Simulation summary

Cd5Se4I2 in Pm, No. 6
functional: optB86b-vdW
unit-cell volume: 349.1 Å³
number of atoms in the cell: 11
volume per atom: 31.74 Å³

Al2CuPt4La in C2/m, No. 12
functional: DFT-PBEsol
cell volume: 271.8 Å³
number of atoms in the cell: 16